| Formula | Symmetry | Theory | Result |
|---|---|---|---|
| C16H20N2O8 | P-1 | r²SCAN+rVV10 shifted to the HSE06 gap | long-wavelength refractive index 1.95; optical dielectric constant 3.79; n(589 nm) 2.20; long-wavelength refractive-index anisotropy 0.881; Δn at 589 nm 1.398; direct absorption onset at α = 1 μm⁻¹ 2.84 eV |
| C<sub>10</sub>H<sub>6</sub>Cl<sub>6</sub>N<sub>2</sub>Zn | P-4b2, no. 117 | r²SCAN+rVV10 shifted to the HSE06 gap | long-wavelength refractive index 1.84; optical dielectric constant 3.38; n(589 nm) 1.88; long-wavelength refractive-index anisotropy 0.246; Δn at 589 nm 0.275; Abbe value 26 |
| ThI3Cl | C2/m | r²SCAN+rVV10 shifted to the HSE06 gap | long-wavelength refractive index 2.07; optical dielectric constant 4.30; n(589 nm) 2.17; long-wavelength refractive-index anisotropy 0.130; Δn at 589 nm 0.161; Abbe value 15 |
| TlSeO<sub>3</sub> | P2<sub>1</sub>/c, no. 14 | r²SCAN shifted to the HSE06 gap | long-wavelength refractive index 2.09; optical dielectric constant 4.36; n(589 nm) 2.19; long-wavelength refractive-index anisotropy 0.130; Δn at 589 nm 0.126; Abbe value 13 |
| Pb<sub>2</sub>HfO<sub>6</sub> | P4<sub>2</sub>/mnm, no. 136 | r²SCAN shifted to the HSE06 gap | long-wavelength refractive index 2.23; optical dielectric constant 4.99; n(589 nm) 2.36; long-wavelength refractive-index anisotropy 0.100; Δn at 589 nm 0.078; direct absorption onset at α = 1 μm⁻¹ 2.73 eV |
| Sr<sub>2</sub>AlO<sub>3</sub>F | P4/nmm, no. 129 | r²SCAN shifted to the HSE06 gap | long-wavelength refractive index 1.73; optical dielectric constant 3.00; n(589 nm) 1.75; long-wavelength refractive-index anisotropy 0.018; Δn at 589 nm 0.019; Abbe value 60 |
| K3In4Br8 | C2/m | r²SCAN+rVV10 shifted to the HSE06 gap | long-wavelength refractive index 2.08; optical dielectric constant 4.34; n(589 nm) 2.14; long-wavelength refractive-index anisotropy 0.077; Δn at 589 nm 0.042; direct absorption onset at α = 1 μm⁻¹ 0.94 eV |
| GdMnTeO<sub>6</sub> | C2/c, no. 15 | r²SCAN+U shifted to the HSE06 gap | long-wavelength refractive index 1.96; optical dielectric constant 3.83; n(589 nm) 2.00; long-wavelength refractive-index anisotropy 0.154; Δn at 589 nm 0.177; Abbe value 25 |